NiGeTe4 (P2/m, monoclinic) by r2SCAN+rVV10 => ρλ product along the least favorable axis 19.3 ×10⁻¹⁶ Ω m²
BaMg2Tl2 (I4/mmm) by r²SCAN => ρλ product along the least favorable axis 19.2 ×10⁻¹⁶ Ω m²